Task: estimate the r2SCAN result for TaSrTeO6 (P-31c).
Answer: electric field gradient (EFG) Vzz at strontium nuclei -0.68 ×10²¹ V/m², EFG asymmetry parameter η at the Sr site 0.00, Sr quadrupolar coupling constant CQ (absolute value) 5.01 MHz, highest Sr NQR frequency 0.835 MHz, electric field gradient (EFG) Vzz at tantalum nuclei 4.80 ×10²¹ V/m² and EFG asymmetry parameter η at the Ta site 0.00

Q: What does r2SCAN give for Au2La6S (P21/c)?
A: The electric field gradient (EFG) Vzz at sulfur nuclei is 0.47 ×10²¹ V/m², the EFG asymmetry parameter η at the S site is 0.37, the S quadrupolar coupling constant CQ (absolute value) is 0.789 MHz and the highest S NQR frequency is 0.403 MHz.

Task: estimate the r2SCAN result for Pt3RhY4 (Pmm2).
Answer: electric field gradient (EFG) Vzz at rhodium nuclei -4.06 ×10²¹ V/m² and EFG asymmetry parameter η at the Rh site 0.42

Task: estimate the r2SCAN result for Ba3Cu2Sn4 (C2/m).
Answer: electric field gradient (EFG) Vzz at copper nuclei 3.73 ×10²¹ V/m², EFG asymmetry parameter η at the Cu site 0.20, Cu quadrupolar coupling constant CQ (absolute value) 19.8 MHz and highest Cu NQR frequency 9.98 MHz

Task: estimate the r2SCAN result for Al2Zn2Ca (I4/mmm).
Answer: electric field gradient (EFG) Vzz at calcium nuclei 1.20 ×10²¹ V/m², EFG asymmetry parameter η at the Ca site 0.00, Ca quadrupolar coupling constant CQ (absolute value) 1.18 MHz, highest Ca NQR frequency 0.254 MHz, electric field gradient (EFG) Vzz at zinc nuclei -2.55 ×10²¹ V/m² and EFG asymmetry parameter η at the Zn site 0.00

Task: estimate the r2SCAN result for Cu4Mg3Ca2 (C2/m).
Answer: electric field gradient (EFG) Vzz at calcium nuclei -1.75 ×10²¹ V/m², EFG asymmetry parameter η at the Ca site 0.16, Ca quadrupolar coupling constant CQ (absolute value) 1.72 MHz and highest Ca NQR frequency 0.368 MHz

Q: What does r2SCAN give for Ni2TiB4 (Immm)?
A: The electric field gradient (EFG) Vzz at titanium nuclei is -2.83 ×10²¹ V/m², the EFG asymmetry parameter η at the Ti site is 0.53, the Ti quadrupolar coupling constant CQ (absolute value) is 16.9 MHz, the highest Ti NQR frequency is 3.51 MHz, the electric field gradient (EFG) Vzz at nickel nuclei is 3.19 ×10²¹ V/m² and the EFG asymmetry parameter η at the Ni site is 0.51.

Q: What does r2SCAN give for Ti5Co6Zn (Immm)?
A: The electric field gradient (EFG) Vzz at zinc nuclei is -0.72 ×10²¹ V/m², the EFG asymmetry parameter η at the Zn site is 0.42, the Zn quadrupolar coupling constant CQ (absolute value) is 2.12 MHz and the highest Zn NQR frequency is 0.618 MHz.

Task: estimate the r2SCAN result for AgCu2O2(SO4)2 (C2/m).
Answer: electric field gradient (EFG) Vzz at sulfur nuclei -3.67 ×10²¹ V/m², EFG asymmetry parameter η at the S site 0.83, S quadrupolar coupling constant CQ (absolute value) 6.16 MHz and highest S NQR frequency 3.41 MHz

Q: What does r2SCAN+U give for NaV3(SO4)2(OH)6 (R-3m)?
A: The electric field gradient (EFG) Vzz at sodium nuclei is -0.51 ×10²¹ V/m², the EFG asymmetry parameter η at the Na site is 0.00, the Na quadrupolar coupling constant CQ (absolute value) is 1.28 MHz, the highest Na NQR frequency is 0.642 MHz, the electric field gradient (EFG) Vzz at vanadium nuclei is 5.66 ×10²¹ V/m² and the EFG asymmetry parameter η at the V site is 0.60.

Task: estimate the r2SCAN+rVV10 result for AmAtF (P4/nmm).
Answer: electric field gradient (EFG) Vzz at astatine nuclei -4.05 ×10²¹ V/m², EFG asymmetry parameter η at the At site 0.01, electric field gradient (EFG) Vzz at fluorine nuclei -0.33 ×10²¹ V/m² and EFG asymmetry parameter η at the F site 0.10

Task: estimate the r2SCAN result for CsGaSiO4 (P63).
Answer: electric field gradient (EFG) Vzz at cesium nuclei -0.086 ×10²¹ V/m², EFG asymmetry parameter η at the Cs site 0.00, Cs quadrupolar coupling constant CQ (absolute value) 0.0072 MHz, highest Cs NQR frequency 0.0015 MHz, electric field gradient (EFG) Vzz at gallium nuclei 1.59 ×10²¹ V/m² and EFG asymmetry parameter η at the Ga site 0.00

Task: estimate the r2SCAN result for Ga6PdCa (P4/mmm).
Answer: electric field gradient (EFG) Vzz at calcium nuclei 1.17 ×10²¹ V/m², EFG asymmetry parameter η at the Ca site 0.00, Ca quadrupolar coupling constant CQ (absolute value) 1.15 MHz, highest Ca NQR frequency 0.246 MHz, electric field gradient (EFG) Vzz at palladium nuclei 1.72 ×10²¹ V/m² and EFG asymmetry parameter η at the Pd site 0.00

Q: What does r2SCAN+rVV10 give for C7H15BrN2O (P21)?
A: The electric field gradient (EFG) Vzz at oxygen nuclei is -16.5 ×10²¹ V/m², the EFG asymmetry parameter η at the O site is 0.95, the O quadrupolar coupling constant CQ (absolute value) is 10.2 MHz, the highest O NQR frequency is 2.73 MHz, the electric field gradient (EFG) Vzz at bromine nuclei is 4.33 ×10²¹ V/m² and the EFG asymmetry parameter η at the Br site is 0.54.

Task: estimate the r2SCAN+rVV10 result for Zr2Tl2S5 (C2/c).
Answer: electric field gradient (EFG) Vzz at thallium nuclei -7.76 ×10²¹ V/m², EFG asymmetry parameter η at the Tl site 0.56, electric field gradient (EFG) Vzz at zirconium nuclei 6.66 ×10²¹ V/m², EFG asymmetry parameter η at the Zr site 0.48, Zr quadrupolar coupling constant CQ (absolute value) 28.3 MHz and highest Zr NQR frequency 8.16 MHz

Task: estimate the r2SCAN+rVV10 result for CrAsS3 (Pnma).
Answer: electric field gradient (EFG) Vzz at chromium nuclei -0.61 ×10²¹ V/m², EFG asymmetry parameter η at the Cr site 0.95, Cr quadrupolar coupling constant CQ (absolute value) 2.21 MHz, highest Cr NQR frequency 1.26 MHz, electric field gradient (EFG) Vzz at arsenic nuclei -17.1 ×10²¹ V/m² and EFG asymmetry parameter η at the As site 0.04